Simulation summary

| compound | space group | system | functional | remark | result |
|---|---|---|---|---|---|
| Y2AgSi2 | P4/mbm | - | DFT (r2SCAN) | - | reflectance dip wavelength 700 nm; reflectance at the dip 38 % |
| RbTl₂NbBr₈ | #10 | - | r²SCAN+rVV10 | - | me* (10° from [001]) 1.2 m_e; electron effective mass at 10° from the normal to the bc plane 2.3 m_e; electron effective mass along b 7.8 m_e |
| CaCrSi₄O₁₀ | #130 | at 300 K | r²SCAN+U | - | median group velocity of heat-carrying phonons 2.6 km/s |
| LaCd(110) on top of RbNdO₂(10-14) | - | - | r²SCAN+rVV10 | - | shortest distance across the interface 2.27 Å; dipole potential step across the interface 2.97 eV |
| TiSi₂ | #153 | substitutional Li impurity at the Si site, 1 in 18 | DFT (r2SCAN) | - | unit-cell parameter a 4.732 Å; c lattice constant 6.563 Å; mean dopant–neighbour distance over the 10 closest atoms 2.715 Å; relative change in volume per atom 1.050 % |
| Cu₂CdGeSe₂Te₂ | #42 | - | DFT (r2SCAN) | - | mean atomic volume 25.8 A^3/atom |
| lanthanum in copper at 550 K | - | - | DFT (r2SCAN) | - | free energy of grain boundary segregation -1.92 eV; segregation energy at the most favorable site -2.42 eV; solute misfit volume 22.4 Å^3 |
| amorphous SiO2/HfO2 with an oxide layer of 50% Ba and 50% Ge | - | - | DFT (r2SCAN) | a learned potential made the glass | Vth shift -0.837 V; thickness increment Δt 2.87 Å; formation energy E_f per cation (crystalline oxide reference) -0.887 eV |
| Np(SO₄)₂ | #12 | - | DFT (r2SCAN) | - | Np spin moment magnitude (with SOC) 2.57 μ_B; total ms (with SOC) 2.88 μB per formula unit |
| InPS₄ | #82 | S antisite on the In site, in the growth that favours it most | r²SCAN with HSE06 band edges | - | energy of formation for net charge +3 with the electron chemical potential at the VBM 0.65 eV; energy of formation for net charge +2 with the electron chemical potential at the VBM 0.65 eV; energy of formation for net charge +1 with the electron chemical potential at the VBM 0.91 eV; energy of formation for net charge 0 with the electron chemical potential at the VBM 1.58 eV; energy of formation for net charge -1 with the electron chemical potential at the VBM 2.94 eV |
| C14H19NO5 | P1 | - | r²SCAN+rVV10 | - | energy above the ground-state hull 184 meV/atom; cohesive energy 4.71 eV/atom; ρ_calc 1.37 g/cc |
| Y₂AtCl₂ | #12 | - | r²SCAN+rVV10 | - | mean Bader basin volume V_Bader of Y 23.0 Å^3; mean Bader basin volume V_Bader of At 45.3 Å^3; mean Bader basin volume V_Bader of Cl 27.2 Å^3 |
| Gd2Ni2SnGe | P-6m2 | 1 + 1 superlattice | PET-OMat-S (machine-learned potential) | - | B0 76 GPa |
| InₓGa₁₋ₓAs (x = 0.5)/In₀.₂₅Al₀.₇₅As₀.₃₇₅P₀.₆₂₅ on In₀.₂₅Ga₀.₇₅As(001) | - | - | HSE06 + SOC | - | Ev(In₀.₅Ga₀.₅As) - Ev(In₀.₂₅Al₀.₇₅As₀.₃₇₅P₀.₆₂₅) 0.640 eV; calculated Eg(In₀.₅Ga₀.₅As) 0.731 eV; calculated Eg(In₀.₂₅Al₀.₇₅As₀.₃₇₅P₀.₆₂₅) 1.808 eV |
| Zn₂SnSiN₄ | #7 | - | DFT (r2SCAN) | - | shear elastic modulus 92 GPa; E 236 GPa |
| TaTiCo₂Pt₂Al₂ | #10 | 2 + 2 superlattice | MACE-MPA-0 (machine-learned potential) | - | GH 66.56 GPa; Young's modulus (Voigt–Reuss–Hill average) 179.9 GPa; VRH Poisson's ratio 0.351; isotropic aggregate VP 5.002 km/s; isotropic aggregate VS 2.395 km/s; Debye temperature (elastic) 331.6 K |
| YCoIn₂ | #63 | - | MACE-MPA-0 (machine-learned potential) | - | lowest zone-center optical phonon frequency (negative if imaginary) 78.28 cm^-1 |
| MgZnS₂ | #26 | at 600 K | DFT (r2SCAN) | - | third-order anharmonic force in classically sampled thermal configurations as a percent of the harmonic force 30; percentage contribution of four-phonon processes to the scattering of heat-carrying phonons 18; off-diagonal contribution to lattice thermal conductivity in percent 3 |
| Ag2FeF5 | Immm | - | r²SCAN+U shifted to the HSE06 gap | - | long-wavelength index of refraction 1.71; high-frequency relative permittivity 2.91; refractive index at 589 nm 1.75; birefringence in the long-wavelength limit 0.067; double refraction for 589 nm light 0.077; constringence 21 |
| InGa3O6 | Cm | at 600 K | DFT (r2SCAN) | - | a-axis lattice thermal conductivity 1.9 W/m·K; b-direction phonon thermal conductivity kph 3.0 W/m·K; κph ∥ c 1.4 W/m·K |
| Cu₂CoSnS₄ | #121 | - | vdW-DF3-opt2 | in its own antiferromagnetic order | net spin moment 0.00 μB/atom |
| V₃O₄F₂ | #7 | - | r²SCAN+U shifted to the HSE06 gap | - | calculated absorption threshold measured from the band-gap energy 0.06 eV; direct absorption edge (α = 10 μm⁻¹) 1.94 eV; optical absorption coefficient for vertical transitions at a wavelength of 589 nm 27 per μm; theoretical maximum power conversion efficiency of a 0.5 μm thick solar cell from direct absorption 25.1 % |
| BaZnOTe | #63 | - | r²SCAN+rVV10 | - | mean atomic volume 23.1 A^3/atom |
| AgBi₂PuO₈ | #12 | - | DFT (r2SCAN) | - | calculated bandgap 0.00 eV |